Formula	Space group	Method	Atomic volume [Å3/atom]
Mn2Al	Cmcm	DFT (r2SCAN)	14.2